tetragonal CrB by DFT-PBEsol → lattice constant a 2.893 Å, lattice constant c 15.54 Å, density 6.416 g/cm³, mean distance to the nearest neighbour 1.953 Å, shortest distance between two atoms 1.769 Å [experiment: a = 2.94, c = 15.72 Å (MoB type (low-temperature modification)), density = 6200 kg/m³ (tetragonal)]